Calculated properties

Crystal	Space group	System	Theory	Thermoelectric power at 600 K and a carrier density of 1e+18 cm⁻³ [uV/K]	Thermoelectric power at 600 K and a carrier density of 1e+19 cm⁻³ [uV/K]	Thermoelectric power at 600 K and a carrier density of 1e+20 cm⁻³ [uV/K]	Thermoelectric power at 600 K and a carrier density of 1e+21 cm⁻³ [uV/K]
Sr3Sc2O6	I4/mmm	electrons	HSE06 + spin-orbit coupling	-620	-422	-224	-51